DFT results

* AlFe5Y [Pnma, No. 62]: DFT (r2SCAN) μ_0M 1.32 T, DOS spin polarization at E_F -23 %
* Co3YBa4O12 [C2/m, No. 12]: DFT (r2SCAN) μ_0M 0.17 T, DOS spin polarization at E_F -100 %
* InAu2Ba6 [Immm, No. 71]: DFT (r2SCAN) μ_0M 0.009 T, DOS spin polarization at E_F -6 %
* MgCu2O4 [Fd-3m, No. 227]: DFT (r2SCAN) μ_0M 0.65 T